Computed values

NdBN2 [R-3c] by r2SCAN (remark: 4f levels left out) → energy above hull (E_hull) 0.0 meV atom⁻¹, density 6.17 g/cm3 [observed: density = 6.24 g/cm³ (rhombohedral, calculated from X-ray cell)]
FrAl(NH2)4 [P4/n] by r2SCAN+rVV10 → energy above hull (E_hull) 0.0 meV atom⁻¹, density 3.53 g/cm3, E_form (SOC) -0.595 eV atom⁻¹
LiBe2PH2 [P21/m] by r2SCAN → energy above hull (E_hull) 0.0 meV atom⁻¹, cohesion energy 3.25 eV atom⁻¹, density 1.37 g/cm3
HfTiCo2Bi2 [Pm] by r2SCAN → energy above hull (E_hull) 8 meV atom⁻¹, cohesion energy 4.47 eV atom⁻¹, density 11.3 g/cm3, E_form (SOC) -0.243 eV atom⁻¹
K4La3CeTe8 [R-3m] by r2SCAN+rVV10 → energy above hull (E_hull) 0.0 meV atom⁻¹, cohesion energy 4.27 eV atom⁻¹, density 4.71 g/cm3, E_form (SOC) -1.719 eV atom⁻¹
Rb2SeI2Cl4 [I4/m] by r2SCAN+rVV10 → energy above hull (E_hull) 37 meV atom⁻¹, cohesion energy 2.57 eV atom⁻¹, density 3.71 g/cm3, E_form (SOC) -1.173 eV atom⁻¹
AuIrS2 [P63/mmc] by r2SCAN → energy above hull (E_hull) 0.0 meV atom⁻¹, cohesion energy 4.55 eV atom⁻¹, density 9.79 g/cm3, E_form (SOC) -0.429 eV atom⁻¹
LaRhTe [F-43m] by r2SCAN+rVV10 → energy above hull (E_hull) 40 meV atom⁻¹, cohesion energy 5.45 eV atom⁻¹, density 8.12 g/cm3, E_form (SOC) -1.253 eV atom⁻¹
Li2ZrGeS4 [P2/m] by r2SCAN → energy above hull (E_hull) 60 meV atom⁻¹, cohesion energy 4.38 eV atom⁻¹, density 3.43 g/cm3
TlAuVCl6 [P1] by r2SCAN+U+rVV10 → energy above hull (E_hull) 106 meV atom⁻¹, density 4.64 g/cm3, E_form (SOC) -0.947 eV atom⁻¹
NdBi2O4Br [P4/mmm] by r2SCAN (remark: 4f levels left out) → energy above hull (E_hull) 0.0 meV atom⁻¹, density 8.06 g/cm3, E_form (SOC) -2.020 eV atom⁻¹
ordered K2.5Na0.5OCl [Amm2] by r2SCAN+rVV10 → energy above hull (E_hull) 36 meV atom⁻¹, cohesion energy 3.04 eV atom⁻¹, density 2.18 g/cm3